First-principles data

Tl2TcBrCl6 (space group P1) | r²SCAN+rVV10 | volume of the unit cell 300.8 Å³ | number of atoms in the cell 10 | volume per atom 30.08 Å³
BaCu3Ga2 (space group Cmcm) | r²SCAN | unit cell volume (24 atoms) 441.1 Å³
SnV3Ge4 (space group P-43m) | MACE-MPA-0 (machine-learned potential) | cell volume V 193.3 Å³ | number of atoms in the cell 8
B2NP (space group Pmn2_1) | PBEsol+D3 | cell volume V (Z = 2) 68.49 Å³ | volume per atom 8.561 Å³
InSbTe3 (space group P2_1/m) | r²SCAN+rVV10 | volume of the conventional unit cell 657.6 Å³ | number of atoms in the cell 20 | volume per atom 32.88 Å³
Ca3Ga2N4 (space group C2/c) | r²SCAN | unit cell volume (36 atoms) 491.0 Å³
In2Sc3P4N (space group Cm) | PBEsol | cell volume V (20 atoms) 365.8 Å³
BaZnIn3 (space group I4mm) | HSE06 | volume of the conventional unit cell 276.9 Å³ | number of formula units Z 2